r2SCAN+rVV10 with HSE06 band edges predicts that a magnesium substitutional on gallium in tetragonal Ga₄Sb₃As (I4̄2m) (growth conditions giving the lowest defect formation energy) has a formation energy for EF in the middle of the band gap of 0.50 eV.

r2SCAN with HSE06 band edges predicts that a vacancy on the calcium sublattice in orthorhombic CaGa₂S₄ (Fddd) (Wyckoff position 8b at (0.12, 0.12, 0.62), most favourable chemical potential limit for the defect) (remark: further charges may be stable) has a formation energy for EF in the middle of the band gap of 0.36 eV.